Compound, Space group, System, Theory, Remark, Result
TaRhSn, F-43m, electrons, r²SCAN with spin–orbit coupling, "The undoped crystal's own electrons and holes change the coefficient by 10 μV/K or more up to 10¹⁸ per cm³ at 900 K, and the second set's often at heavier doping and lower temperature too. Those values hang on the gap, and on giving electrons and holes the same relaxation time. HSE06 gives these bands a gap of 1.45 eV", "Seebeck coefficient (1e+18 cm⁻³ doping, 900 K) -583 μV/K; Seebeck coefficient (1e+19 cm⁻³ doping, 900 K) -421 μV/K; Seebeck coefficient (1e+20 cm⁻³ doping, 900 K) -233 μV/K; Seebeck coefficient (1e+21 cm⁻³ doping, 900 K) -107 μV/K"
Sr3P4, Fdd2, electrons, r²SCAN with spin–orbit coupling, "The undoped crystal's own electrons and holes change the coefficient by 10 μV/K or more up to 10¹⁸ per cm³ at 900 K, and the second set's often at heavier doping and lower temperature too. Those values hang on the gap, and on giving electrons and holes the same relaxation time. r2SCAN usually makes a gap too narrow. HSE06 gives these bands a gap of 1.49 eV", "Seebeck coefficient (1e+18 cm⁻³ doping, 900 K) -602 μV/K; Seebeck coefficient (1e+19 cm⁻³ doping, 900 K) -493 μV/K; Seebeck coefficient (1e+20 cm⁻³ doping, 900 K) -300 μV/K; Seebeck coefficient (1e+21 cm⁻³ doping, 900 K) -120 μV/K"
AgSnSbS4, Imma, free carriers (electrons), HSE06 with spin–orbit coupling, -, "Seebeck coefficient (1e+18 cm⁻³ doping, 900 K) -170 μV/K; Seebeck coefficient (1e+19 cm⁻³ doping, 900 K) -221 μV/K; Seebeck coefficient (1e+20 cm⁻³ doping, 900 K) -159 μV/K"
spinel CdAl2S4, Fd-3m, electrons, r²SCAN with spin–orbit coupling, -, "Seebeck coefficient (1e+18 cm⁻³ doping, 900 K) -647 μV/K; Seebeck coefficient (1e+19 cm⁻³ doping, 900 K) -450 μV/K; Seebeck coefficient (1e+20 cm⁻³ doping, 900 K) -258 μV/K; Seebeck coefficient (1e+21 cm⁻³ doping, 900 K) -101 μV/K"
orthorhombic Sb2Se3, Pnma, holes in the valence band, r²SCAN with spin–orbit coupling, "The undoped crystal's own electrons and holes change the coefficient by 10 μV/K or more up to 10¹⁸ per cm³ at 900 K, and the second set's often at heavier doping and lower temperature too. Those values hang on the gap, and on giving electrons and holes the same relaxation time. r2SCAN usually makes a gap too narrow. HSE06 gives these bands a gap of 1.31 eV", "Seebeck coefficient (1e+18 cm⁻³ doping, 900 K) 353 μV/K; Seebeck coefficient (1e+19 cm⁻³ doping, 900 K) 508 μV/K; Seebeck coefficient (1e+20 cm⁻³ doping, 900 K) 317 μV/K; Seebeck coefficient (1e+21 cm⁻³ doping, 900 K) 146 μV/K"
LaBiS3, P21/m, free carriers (electrons), r²SCAN with spin–orbit coupling, "The undoped crystal's own electrons and holes change the coefficient by 10 μV/K or more up to 10¹⁸ per cm³ at 900 K, and the second set's often at heavier doping and lower temperature too. Those values hang on the gap, and on giving electrons and holes the same relaxation time. r2SCAN usually makes a gap too narrow. HSE06 gives these bands a gap of 1.32 eV", "Seebeck coefficient (1e+18 cm⁻³ doping, 900 K) -539 μV/K; Seebeck coefficient (1e+19 cm⁻³ doping, 900 K) -403 μV/K; Seebeck coefficient (1e+20 cm⁻³ doping, 900 K) -216 μV/K; Seebeck coefficient (1e+21 cm⁻³ doping, 900 K) -68 μV/K"
Ag2SiO3, P212121, holes in the valence band, r²SCAN with spin–orbit coupling, "The undoped crystal's own electrons and holes change the coefficient by 10 μV/K or more up to 10¹⁹ per cm³ at 900 K, and the second set's often at heavier doping and lower temperature too. Those values, of which some even have their sign reversed, hang on the gap, and on giving electrons and holes the same relaxation time. r2SCAN usually makes a gap too narrow. HSE06 gives these bands a gap of 2.00 eV", "Seebeck coefficient (1e+18 cm⁻³ doping, 900 K) -188 μV/K; Seebeck coefficient (1e+19 cm⁻³ doping, 900 K) 551 μV/K; Seebeck coefficient (1e+20 cm⁻³ doping, 900 K) 390 μV/K; Seebeck coefficient (1e+21 cm⁻³ doping, 900 K) 201 μV/K"
Ba4TeSe3, Pmmm, holes in the valence band, HSE06 with spin–orbit coupling, -, "Seebeck coefficient (1e+18 cm⁻³ doping, 900 K) 686 μV/K; Seebeck coefficient (1e+19 cm⁻³ doping, 900 K) 489 μV/K; Seebeck coefficient (1e+20 cm⁻³ doping, 900 K) 296 μV/K; Seebeck coefficient (1e+21 cm⁻³ doping, 900 K) 127 μV/K"